First-principles data

When a hafnium-on-scandium substitution (Hf(Sc)) in ScBiRu2O6 [R3] (substitution level 1/4) is calculated with BEEF-vdW (remark: doubtful: it includes the strain energy of another functional's geometry), the substitution energy is 0.0 eV.
When bromoform (CHBr3) [P6_3] (under an applied pressure of 2 GPa) is calculated with HSE06+D3, the calculated smallest direct gap is 5.022 eV.